Within HSE06 + spin-orbit coupling, p-type conduction in orthorhombic AgInS2 is found to have a peak thermoelectric power factor per relaxation time at 300 K of 11 ×10¹⁰ W/(m K² s), a peak thermoelectric power factor per relaxation time at 600 K of 26 ×10¹⁰ W/(m K² s) and a peak thermoelectric power factor per relaxation time at 900 K of 37 ×10¹⁰ W/(m K² s).